Simulation summary

Formula; Space group; Method; Electronic heat capacity coefficient γ [mJ/(mol K²)]
monoclinic ruthenium monosilicide (RuSi); #14; PBEsol+DMFT; 2.788